Calculated properties

Cr2O3 (R-3c) was studied in r2SCAN+U, where its cell volume (hexagonal axes) equals 291.3 Å³ and its number of formula units Z equals 6. Within GFN1-xTB (tight binding), GaAs (P42/mnm, #136) is found to have a cell volume (Z = 4) of 203.0 Å³. Within DFT (PBEsol), CuIn2PS2 (I-4m2, #119) is found to have a cell volume of 267.5 Å³ and a number of atoms in the cell of 12. Within PW91+U, CaZnAsI (R3m, #160) is found to have a cell volume (hexagonal axes) of 370.4 Å³, a number of atoms in the cell of 12 and a volume per atom of 30.87 Å³.